Q: What does DFT (r2SCAN) give for hexagonal WSi2 (remark: may be too low, without LO-TO splitting)?
A: The largest phonon frequency in the Brillouin zone is 460 1/cm.

Q: What does r2SCAN+rVV10 give for Zr(HPO3)2 (space group P-3)?
A: The largest phonon frequency in the Brillouin zone is 2541 1/cm, the DOS-weighted average phonon frequency ωav is 657 1/cm, the Debye temperature from the mean phonon frequency is 1261 K, the maximum phonon gap is 1281 1/cm, the phonon zero-point energy EZP is 122.2 meV per atom and the specific isochoric heat capacity cv at T = 298 K is 0.632 J/(g K).

Task: estimate the DFT (r2SCAN) result for Ag2SiS3 (space group Cc).
Answer: largest phonon frequency in the Brillouin zone 608 1/cm and maximum ωLO(Γ) 608 1/cm

Task: estimate the r2SCAN+U result for AgNiAuO4 (space group Imma) (remark: may be too low, without LO-TO splitting).
Answer: largest phonon frequency in the Brillouin zone 581 1/cm

Task: estimate the DFT (r2SCAN) result for BaLa2MnS5 (space group I4/mcm, no. 140).
Answer: largest phonon frequency in the Brillouin zone 396 1/cm, maximum ωLO(Γ) 395 1/cm, DOS-weighted average phonon frequency ωav 165 1/cm, Debye temperature from the mean phonon frequency 316 K, maximum phonon gap 75 1/cm and phonon zero-point energy EZP 30.6 meV per atom

Q: What does DFT (r2SCAN) give for Sr2ZnScO5 (space group Cmc21, no. 36) (remark: may be too low, without LO-TO splitting)?
A: The largest phonon frequency in the Brillouin zone is 543 1/cm.

In experiments on Nb (Im-3m), the Debye temperature is 277 K (calorimetric, low-temperature specific heat).
Q: What does DFT (r2SCAN) give for bcc Nb?
A: The largest phonon frequency in the Brillouin zone is 218 1/cm, the DOS-weighted average phonon frequency ωav is 141 1/cm, the Debye temperature from the mean phonon frequency is 270 K, the maximum phonon gap is 0 1/cm, the phonon zero-point energy EZP is 26.2 meV per atom and the specific isochoric heat capacity cv at T = 298 K is 0.258 J/(g K).

Q: What does DFT (r2SCAN) give for B20 CoSi (space group P213, no. 198) (remark: may be too low, without LO-TO splitting)?
A: The largest phonon frequency in the Brillouin zone is 460 1/cm.

Q: What does DFT (r2SCAN) give for AgTaWO6 (space group R3)?
A: The largest phonon frequency in the Brillouin zone is 998 1/cm, the DOS-weighted average phonon frequency ωav is 339 1/cm, the Debye temperature from the mean phonon frequency is 650 K, the maximum phonon gap is 158 1/cm, the phonon zero-point energy EZP is 63.0 meV per atom and the specific isochoric heat capacity cv at T = 298 K is 0.308 J/(g K).

Q: What does r2SCAN+rVV10 give for δ-ZnCl2?
A: The largest phonon frequency in the Brillouin zone is 329 1/cm, the maximum ωLO(Γ) is 329 1/cm, the DOS-weighted average phonon frequency ωav is 172 1/cm, the Debye temperature from the mean phonon frequency is 330 K, the maximum phonon gap is 101 1/cm and the phonon zero-point energy EZP is 31.9 meV per atom.

Task: estimate the DFT (r2SCAN) result for Pd25Ge9 (space group P-3, no. 147).
Answer: largest phonon frequency in the Brillouin zone 246 1/cm, DOS-weighted average phonon frequency ωav 137 1/cm, Debye temperature from the mean phonon frequency 264 K, maximum phonon gap 18 1/cm, phonon zero-point energy EZP 25.5 meV per atom and specific isochoric heat capacity cv at T = 298 K 0.245 J/(g K)

Q: What does DFT (r2SCAN) give for Cu4Al (space group P213, no. 198)?
A: The largest phonon frequency in the Brillouin zone is 375 1/cm, the DOS-weighted average phonon frequency ωav is 187 1/cm, the Debye temperature from the mean phonon frequency is 358 K, the maximum phonon gap is 73 1/cm, the phonon zero-point energy EZP is 34.7 meV per atom and the specific isochoric heat capacity cv at T = 298 K is 0.410 J/(g K).

Task: estimate the DFT (r2SCAN) result for m-Nb12O29 (remark: has imaginary modes; may be too low, without LO-TO splitting).
Answer: largest phonon frequency in the Brillouin zone 968 1/cm

Task: estimate the DFT (r2SCAN) result for In2CrTeO8 (space group Cmmm, no. 65).
Answer: largest phonon frequency in the Brillouin zone 812 1/cm, maximum ωLO(Γ) 802 1/cm, DOS-weighted average phonon frequency ωav 381 1/cm, Debye temperature from the mean phonon frequency 731 K, maximum phonon gap 0 1/cm and phonon zero-point energy EZP 70.8 meV per atom

Task: estimate the DFT (r2SCAN) result for B2 ZrOs.
Answer: largest phonon frequency in the Brillouin zone 300 1/cm, DOS-weighted average phonon frequency ωav 167 1/cm, Debye temperature from the mean phonon frequency 320 K, maximum phonon gap 0 1/cm, phonon zero-point energy EZP 31.0 meV per atom and specific isochoric heat capacity cv at T = 298 K 0.167 J/(g K)

Task: estimate the DFT (r2SCAN) result for FeAl3Si2 (space group Pbcn, no. 60).
Answer: largest phonon frequency in the Brillouin zone 490 1/cm, DOS-weighted average phonon frequency ωav 273 1/cm, Debye temperature from the mean phonon frequency 523 K, maximum phonon gap 35 1/cm, phonon zero-point energy EZP 50.7 meV per atom and specific isochoric heat capacity cv at T = 298 K 0.666 J/(g K)

Task: estimate the r2SCAN+U result for KMnPO3F3 (space group P21/c).
Answer: largest phonon frequency in the Brillouin zone 1218 1/cm, maximum ωLO(Γ) 1207 1/cm, DOS-weighted average phonon frequency ωav 392 1/cm, Debye temperature from the mean phonon frequency 751 K, maximum phonon gap 185 1/cm and phonon zero-point energy EZP 72.8 meV per atom

Q: What does DFT (r2SCAN) give for Na2CaP2O7 (space group P-1, no. 2)?
A: The largest phonon frequency in the Brillouin zone is 1206 1/cm, the maximum ωLO(Γ) is 1206 1/cm, the DOS-weighted average phonon frequency ωav is 446 1/cm, the Debye temperature from the mean phonon frequency is 856 K, the maximum phonon gap is 131 1/cm and the phonon zero-point energy EZP is 83.0 meV per atom.

Task: estimate the DFT (r2SCAN) result for SrMg2CrN4 (space group Pmn21, no. 31).
Answer: largest phonon frequency in the Brillouin zone 912 1/cm, maximum ωLO(Γ) 912 1/cm, DOS-weighted average phonon frequency ωav 400 1/cm, Debye temperature from the mean phonon frequency 767 K, maximum phonon gap 110 1/cm and phonon zero-point energy EZP 74.4 meV per atom

Q: What does DFT (r2SCAN) give for La2Pd2AsPO2 (space group P4mm, no. 99)?
A: The largest phonon frequency in the Brillouin zone is 486 1/cm, the DOS-weighted average phonon frequency ωav is 196 1/cm, the Debye temperature from the mean phonon frequency is 376 K, the maximum phonon gap is 7 1/cm, the phonon zero-point energy EZP is 36.5 meV per atom and the specific isochoric heat capacity cv at T = 298 K is 0.289 J/(g K).

Task: estimate the DFT (r2SCAN) result for Ba2RhTaO6 (space group P63/mmc, no. 194).
Answer: largest phonon frequency in the Brillouin zone 847 1/cm, DOS-weighted average phonon frequency ωav 317 1/cm, Debye temperature from the mean phonon frequency 609 K, maximum phonon gap 50 1/cm, phonon zero-point energy EZP 59.0 meV per atom and specific isochoric heat capacity cv at T = 298 K 0.305 J/(g K)

Task: estimate the r2SCAN+U result for SrFeP2O7 (space group P21/c).
Answer: largest phonon frequency in the Brillouin zone 1198 1/cm, maximum ωLO(Γ) 1198 1/cm, DOS-weighted average phonon frequency ωav 473 1/cm, Debye temperature from the mean phonon frequency 908 K, maximum phonon gap 166 1/cm and phonon zero-point energy EZP 88.1 meV per atom

Q: What does r2SCAN+rVV10 give for Si(NH3)2F4·2NH3 (space group Cmce, no. 64)?
A: The largest phonon frequency in the Brillouin zone is 3564 1/cm, the maximum ωLO(Γ) is 3563 1/cm, the DOS-weighted average phonon frequency ωav is 1180 1/cm, the Debye temperature from the mean phonon frequency is 2264 K, the maximum phonon gap is 1084 1/cm and the phonon zero-point energy EZP is 219.5 meV per atom.

Q: What does r2SCAN+rVV10 give for Cs3Sr2UTe6 (space group C2/m, no. 12) (remark: may be too low, without LO-TO splitting)?
A: The largest phonon frequency in the Brillouin zone is 158 1/cm.